First-principles data

Compound; Symmetry; Method; Result
BaCuSn3; I4mm; TM; "cell volume 258.5 Å³; number of atoms in the cell 10"
2H-AgCoO2; -; LDA; cell volume (Z = 2) 82.62 Å³
Gd2S3-type Sc2O3; -; HSE06; "cell volume (Z = 4) 206.2 Å³; volume per atom 10.31 Å³"
Mo3Cr; Cmmm; r2SCAN; "cell volume 120.2 Å³; number of formula units Z 2"